Calculated properties

MgZnO2 (P2/m), neutral interstitial fluorine atom (F_i), 32-atom simulation cell
functional: CAM-B3LYP
calculated occupied-unoccupied gap: 5.256 eV

Ga2AlB5N8 (R3m), carbon-on-nitrogen substitution (CN) (site 6 of 8), x_C = 12.5%
functional: hybrid DFT (HSE06)
calculated occupied-unoccupied gap: 0.000 eV

Cu2ZrSTe2 (P-1), neutral tellurium-site vacancy (VTe) (4-fold site), 24-atom simulation cell
functional: r2SCAN+D3(BJ)
calculated occupied-unoccupied gap: 0.042 eV

NiO (Fm-3m), hydrogen-on-oxygen substitution (HO), 1 in every 16 substituted
functional: r2SCANh
remark: not the ground state; doubtful: the cell's symmetry or starting geometry may have kept it from a lower structure
calculated occupied-unoccupied gap: 0.000 eV